Computed values

Within HSE, the (10-11) surface of SrSbAsO6 (space group P312) (ending in 2 O over Sb, from the bulk band edges) is found to have a surface ionization potential (IP) of 8.47 eV.

Within r²SCAN, the (100) face of tetragonal Ca4BiTe2Br (space group #139) (12.5 Å film) is found to have a surface ionization potential (IP) of 4.22 eV.

Within r²SCAN, the (210) face of cubic zinc peroxide (terminated by half a plane of O, with half a plane of Zn, half a plane of O, half a plane of O, half a plane of Zn, half a plane of O and O beneath, from the bulk band edges) is found to have a surface ionization potential (IP) of 5.57 eV.

Within r²SCAN+rVV10, the (101) face of Ruddlesden–Popper Ba3Zr2O7 is found to have a surface ionization potential (IP) of 4.08 eV.

Within r²SCAN+U, the (01-1) face of triclinic Zn3V4(PO4)6 (space group #2) (terminated by 2 O, with P, VO2, PO, 2 O, V, PO2, ZnO and O beneath, from the bulk band edges) is found to have a surface ionization potential (IP) of 6.80 eV.

The (001) surface of Sc2V4O9 (space group P2/c) (ending in V over 3 O and Sc, from the bulk band edges) was studied in HSE, where its surface ionization potential (IP) equals 4.91 eV.

Within HSE, the (110) face of orthorhombic CaTi5O11 (space group #62) (O-terminated, with half a plane of Ti, 3 O, Ti, O, CaO2, Ti, half a plane of Ti, O, 2 O, Ti and O beneath, from the bulk band edges) is found to have a surface ionization potential (IP) of 7.87 eV.

The (10-17) face of rhombohedral MgMnGa2O6 (space group #146) (O-terminated, with Mg (out of MgGa), O and Mn beneath, from the bulk band edges) was studied in r²SCAN+U, where its surface ionization potential (IP) equals 7.35 eV.

The (33-1) surface of MgZn2Te3 (space group Cc) (ending in MgZn2Te3 over MgZn2Te3, from the bulk band edges) was studied in HSE, where its surface ionization potential (IP) equals 5.88 eV.

Within r²SCAN+rVV10, the (101) surface of Cu2InAlTe4 (space group I-4) (ending in Te over Al, from the bulk band edges) is found to have a surface ionization potential (IP) of 4.98 eV.

The (10-10) face of hexagonal yttrium scandate (space group #185) (O-terminated, with YScO, O and YScO3 beneath, from the bulk band edges) was studied in r²SCAN, where its surface ionization potential (IP) equals 5.21 eV.

Na substituting for Li in a sheet of Li2PdI6 (1 in 8) was studied in HSE, where its ionization potential (IP) equals 6.75 eV.